Task: estimate the r2SCAN meta-GGA result for Zr4IrGa (space group P4/mcc).
Answer: mass density 8.46 g/cc, ΔE vs. competing phases 42 meV atom⁻¹, cohesive energy E_c 6.06 eV/atom and density of states at the Fermi level 1.09 per eV per atom

Q: What does r2SCAN+rVV10 give for a RbBaBr3(1 0 0) slab (space group Pmmn, orthorhombic) (film thickness 4.9 Å)?
A: The surface ionization potential (IP) is 6.43 eV.

Task: estimate the r2SCAN meta-GGA result for V3W3Sn2 (space group R32, rhombohedral).
Answer: cell volume per atom 15.8 Å³ per atom

Task: estimate the DFT (PBEsol) result for CsRbSn2F6 (space group Pm, monoclinic) (in the CsRbGe2F6 lattice).
Answer: softest optical mode frequency at q = 0 (negative if unstable) 37.05 cm^-1

Q: What does r2SCAN+rVV10 and r2SCAN give for SnGe4Te4Se (space group R3m)?
A: The strongest infrared line wavenumber is 93 cm^-1, the integrated intensity of the strongest infrared absorption band is 6263 km/mol, the sum of IR intensities is 7479 km/mol and the highest infrared-active longitudinal optical mode frequency is 184 cm^-1.

Q: What does r2SCAN meta-GGA give for Ta5Rh (space group Cmmm)?
A: The interband part of Im ε(ω) at a photon energy of 0.5 eV is 98, the interband part of Im ε(ω) at a photon energy of 0.75 eV is 81, the interband part of Im ε(ω) at a photon energy of 1 eV is 59, the interband part of Im ε(ω) at a photon energy of 1.25 eV is 45, the interband part of Im ε(ω) at a photon energy of 1.5 eV is 34 and the interband part of Im ε(ω) at a photon energy of 2 eV is 23.

Q: What does r2SCAN+rVV10 give for Sb3SeI4Cl3 (space group P3m1, trigonal)?
A: The energy above the convex hull is 60 meV atom⁻¹, the cohesive energy E_c is 2.47 eV/atom, the mass density is 4.45 g/cc and the formation energy with SOC is -0.561 eV/atom.

Q: What does PBEsol+D3(BJ) give for Cu2I3 (space group Cc, monoclinic)?
A: The electronic density of states near the Fermi level (within about 0.4 eV) is 0.926 states/eV per atom.

Q: What does r2SCAN+rVV10 give for KInGa2I4 (space group P2/m, monoclinic)?
A: The In quadrupolar coupling constant C_Q (absolute value) is 13.5 MHz and the maximum indium nuclear quadrupole resonance (NQR) frequency is 2.24 MHz.

Task: estimate the r2SCAN meta-GGA result for a Zr2Si(1 0 1) slab (space group I4/mcm, tetragonal) (outermost layer Zr, subsurface Si).
Answer: work function Φ 3.25 eV

Q: What does r2SCAN meta-GGA give for V3PdAg (space group I4mm, tetragonal)?
A: The number of electrons in occupied 3d states per V atom is 3.9, the centroid of the occupied V 3d PDOS (E_F = 0) is -1.86 eV, the number of electrons in occupied 4d states per Pd atom is 9.3, the centroid of the occupied Pd 4d PDOS (E_F = 0) is -3.39 eV, the number of electrons in occupied 4d states per Ag atom is 9.8 and the centroid of the occupied Ag 4d PDOS (E_F = 0) is -5.15 eV.

Task: estimate the r2SCAN meta-GGA result for La2FeCo3Si4 (space group P-4m2).
Answer: compression modulus 105 GPa